Computed values

compound	symmetry	case	theory	surface energy [J/m²]
Y4Co3Ga16	No. 123	(111) face, nonmagnetic calculation	r2SCAN	1.31
BaMg2Sb2	No. 164	(10-12) face	r2SCAN	0.57
CsNiCl3	P63/mmc	(11-20) surface, ending in Cl over CsNiCl	r2SCAN+U+rVV10	0.32
half-Heusler ScNiBi	F-43m	(110) surface, ending in ScNiBi over ScNiBi	r2SCAN	1.28
Be8GaSn7As16	I-4	(112) surface	r2SCAN	0.86
YGaF6	Fm-3m	(100) surface, ending in F over YGaF4	r2SCAN	0.71
Ti6GaN	R-3	(10-11) surface, ending in half a plane of Ga over Ti	r2SCAN	2.15
Ho2ScHfRe6Os2	No. 156	(10-12) face	PBEsol	2.71